## PdZn2Al [P63/mmc]
r2SCAN meta-GGA results
energy above the hull (EAH): 67 meV/atom
E_coh: 3.07 eV atom⁻¹
electronic DOS g(E_F): 0.21 per eV per atom
bare electronic specific heat coefficient γ: 2.00 mJ/(mol K²)
D_calc: 7.18 g/cc

## In₂Mg₃S₆ [R3, no. 146]
r2SCAN+rVV10 results
heat capacity at 50 K and constant volume: 66 J/(mol K)
heat capacity at 100 K and constant volume: 134 J/(mol K)
heat capacity at 200 K and constant volume: 214 J/(mol K)
heat capacity at 298 K and constant volume: 244 J/(mol K)
heat capacity at 600 K and constant volume: 266 J/(mol K)
heat capacity at 1000 K and constant volume: 272 J/(mol K)

## Au₇In₃ alloyed with Pd at 8 of 42 Au positions and Al at 7 of 18 In positions
r2SCAN meta-GGA results
remark: it fails the test of stability
volume change on formation from the elements: -3.81 %
ΔH_f: -0.3089 eV/atom
decomposition energy (compound minus competing phases): 0.0243 eV/atom

## HgCu₂Ba₄Tl₂O₁₀ [I4/mmm, no. 139]
r2SCAN meta-GGA results
energy above the hull (EAH): 0.0 meV/atom
E_coh: 4.27 eV atom⁻¹
electronic DOS g(E_F): 0.05 per eV per atom
bare electronic specific heat coefficient γ: 2.1 mJ/(mol K²)
D_calc: 7.47 g/cc
DFT+SOC formation energy: -1.690 eV atom⁻¹

## AuPdCa [Imma, no. 74]
r2SCAN meta-GGA results
energy above the hull (EAH): 2 meV/atom
E_coh: 3.95 eV atom⁻¹
electronic DOS g(E_F): 0.29 per eV per atom
bare electronic specific heat coefficient γ: 2.07 mJ/(mol K²)
D_calc: 9.56 g/cc
DFT+SOC formation energy: -0.763 eV atom⁻¹

## Ni₄BaAs₃ [P4/mmm, no. 123]
r2SCAN meta-GGA results
energy above the hull (EAH): 53 meV/atom
E_coh: 4.20 eV atom⁻¹
electronic DOS g(E_F): 0.61 per eV per atom
bare electronic specific heat coefficient γ: 11.44 mJ/(mol K²)
D_calc: 7.10 g/cc

## Ta₂NiMg₂O₈ [C2/c, no. 15]
r2SCAN+U results
heat capacity at 50 K and constant volume: 29 J/(mol K)
heat capacity at 100 K and constant volume: 87 J/(mol K)
heat capacity at 200 K and constant volume: 186 J/(mol K)
heat capacity at 298 K and constant volume: 240 J/(mol K)
heat capacity at 600 K and constant volume: 298 J/(mol K)
heat capacity at 1000 K and constant volume: 315 J/(mol K)

## CuCoLa₂Ge₄ [Amm2, no. 38]
r2SCAN meta-GGA results
energy above the hull (EAH): 0.0 meV/atom
E_coh: 4.67 eV atom⁻¹
electronic DOS g(E_F): 0.42 per eV per atom
bare electronic specific heat coefficient γ: 7.84 mJ/(mol K²)
D_calc: 7.28 g/cc

## VPbO₃ [P4mm, no. 99]
r2SCAN+U, quasi-harmonic to first order, at constant pressure, with the electrons' part, if any results
C_P (r²SCAN+U, T = 300 K): 100.0 J/(mol K)

## non-crystalline Te₀.₅₃Si₀.₄₇
r2SCAN+rVV10 results
remark: a learned potential made the glass
vibrational entropy at 300 K: 4.39 k_B per atom
zero-point energy per atom: 36.7 meV/atom

## Al₅Mo [P6₃22, no. 182]
r2SCAN meta-GGA results
vib. entropy (50 K): 3.6 J/(mol K)
vib. entropy (100 K): 25.2 J/(mol K)
vib. entropy (200 K): 84.6 J/(mol K)
vib. entropy (298 K): 132.6 J/(mol K)
vib. entropy (600 K): 229.8 J/(mol K)
vib. entropy (1000 K): 304.8 J/(mol K)

## Ru₅FeMn₆ [Immm, no. 71]
r2SCAN meta-GGA results
energy above the hull (EAH): 27 meV/atom
E_coh: 4.72 eV atom⁻¹
electronic DOS g(E_F): 0.79 per eV per atom
bare electronic specific heat coefficient γ: 22.4 mJ/(mol K²)
D_calc: 9.23 g/cc

## CuPd₃Ba₂Ge₄ [P-4m2, no. 115]
r2SCAN meta-GGA results
energy above the hull (EAH): 60 meV/atom
E_coh: 4.15 eV atom⁻¹
electronic DOS g(E_F): 0.53 per eV per atom
bare electronic specific heat coefficient γ: 12.6 mJ/(mol K²)
D_calc: 7.54 g/cc

## Cu₆YGe₂ [P4/mmm, no. 123]
r2SCAN meta-GGA results
energy above the hull (EAH): 56 meV/atom
E_coh: 4.17 eV atom⁻¹
electronic DOS g(E_F): 0.34 per eV per atom
bare electronic specific heat coefficient γ: 7.20 mJ/(mol K²)
D_calc: 7.86 g/cc

## PdCu4Ag [F-43m]
PBEsol+DMFT results
Sommerfeld coefficient γ: 6.108 mJ/(mol K²)

## CaMg14Si [Amm2]
r2SCAN meta-GGA results
energy above the hull (EAH): 107 meV/atom
E_coh: 1.91 eV atom⁻¹
electronic DOS g(E_F): 0.42 per eV per atom
bare electronic specific heat coefficient γ: 15.8 mJ/(mol K²)
D_calc: 1.86 g/cc

## Ti3Cu [Pm-3n]
DFT (PBEsol) results
softest optical mode frequency at q = 0 (negative if unstable): 133.0 cm^-1
orientation-averaged linear thermal expansion coefficient α_L(300 K): 9.583 ×10⁻⁶ K⁻¹
mode-averaged Grüneisen parameter at T = 300 K: 1.444
constant-pressure heat capacity at 300 K: 97.56 J/(mol K)
298.15 K entropy: 122.16 J/(mol K)

## GaCo₃Ta₃SiAs [C222, no. 21]
r2SCAN, harmonic results
ratio of upper to lower edge energy of the lowest-energy phonon gap with the r2SCAN meta-GGA (taken as 1 if gapless): 1.04
zero-point vibrational energy (ZPVE) from the r2SCAN meta-GGA: 41.3 meV/atom
harmonic vibrational entropy at 298 K from r2SCAN: 239.4 J/(mol K)

## Y₂Li₂Ge₃ [Cmcm, no. 63]
r2SCAN meta-GGA results
energy above the hull (EAH): 0.0 meV/atom
E_coh: 4.05 eV atom⁻¹
electronic DOS g(E_F): 0.20 per eV per atom
bare electronic specific heat coefficient γ: 3.36 mJ/(mol K²)
D_calc: 5.08 g/cc

## SnNi₈Fe₂ [C2/m, no. 12]
r2SCAN meta-GGA results
energy above the hull (EAH): 78 meV/atom
E_coh: 4.59 eV atom⁻¹
electronic DOS g(E_F): 0.71 per eV per atom
bare electronic specific heat coefficient γ: 18.4 mJ/(mol K²)
D_calc: 9.13 g/cc
DFT+SOC formation energy: -0.065 eV atom⁻¹

## In₂CdAg₂ [C2/m, no. 12]
r2SCAN meta-GGA results
energy above the hull (EAH): 15 meV/atom
E_coh: 2.37 eV atom⁻¹
electronic DOS g(E_F): 0.23 per eV per atom
bare electronic specific heat coefficient γ: 2.70 mJ/(mol K²)
D_calc: 8.44 g/cc

## VTl₃Br₇ [C2, no. 5]
r2SCAN+U+rVV10 results
energy above the hull (EAH): 63 meV/atom
electronic DOS g(E_F): 0.11 per eV per atom
bare electronic specific heat coefficient γ: 3.0 mJ/(mol K²)
D_calc: 5.97 g/cc
DFT+SOC formation energy: -0.827 eV atom⁻¹

## Ga₄BaGe₃ [P4/mmm, no. 123]
r2SCAN meta-GGA results
energy above the hull (EAH): 121 meV/atom
E_coh: 3.33 eV atom⁻¹
electronic DOS g(E_F): 0.28 per eV per atom
bare electronic specific heat coefficient γ: 5.28 mJ/(mol K²)
D_calc: 6.03 g/cc

## non-crystalline Te₀.₅₈Sb₀.₂₄As₀.₁Se₀.₀₈
r2SCAN+rVV10 results
remark: a learned potential made the glass
vibrational entropy at 300 K: 5.94 k_B per atom
zero-point energy per atom: 18.1 meV/atom